First-principles data

CrHfO$_7$Ti (Pbcm) | r²SCAN+rVV10 | magnetic moment: 0.00 μB per atom
Ba4Zn3Ga (Pmm2) | r2SCAN | states at the Fermi level: 0.65 per eV per atom
MoMnAs (F-43m), (110) surface, 5.9 Å film | PBEsol (remark: doubtful) | work function: 4.46 eV
PRuSe (P2$_1$/c), S-for-Se substitution, in the growth that favours it most | r²SCAN with HSE06 band edges | formation energy with Fermi level at valence band top (charge 0): 0.26 eV | formation energy with Fermi level at valence band top (charge -3): 3.46 eV
Ge$_2$IrMg$_4$Ru (P-6m2) | PBEsol+SOC | plasma energy: 4.7 eV | root mean square Fermi speed: 0.50 ×10⁶ m/s | states of both spins at Fermi level: 0.59 per eV per atom | electron phonon coupling lambda: 0.55 | transport electron phonon coupling: 0.66 | phonon energy below which half of the transport coupling lies: 10 meV
K$_2$Np$_3$O$_{14}$Te$_2$ (P-1) | r²SCAN+U | magnetisation: 0.033 T
Ba$_5$F$_2$HfN$_4$ (Amm2) | r2SCAN | electron Frohlich coupling: 1.67 | electron polaron binding: 77 meV | electron polaron mass: 0.81 m_e | hole Frohlich coupling: 2.62 | hole polaron binding: 123 meV | hole polaron mass: 2.5 m_e
Nb2WAlC2 (P63mc) | r2SCAN | volume: 13.0 Å³ per atom